compound & symmetry & functional & phonon-limited (1/ρ)(dρ/dT) at T = 300 K [% per K] \\
\hline
Rh1 Ta5 & C2/m & Ziman's formula (on r2SCAN's electron-phonon coupling, with PBEsol's spin-orbit correction) & 0.356 \\